Simulation summary

Calculations on Co2NiCu (R3m) with r²SCAN yield an elastic stiffness constant C11 of 369 GPa, an elastic stiffness constant C12 of 143 GPa, an elastic stiffness constant C13 of 108 GPa, an elastic stiffness constant C33 of 376 GPa, an elastic stiffness constant C44 of 73.8 GPa and an elastic stiffness constant C14 of 41.9 GPa.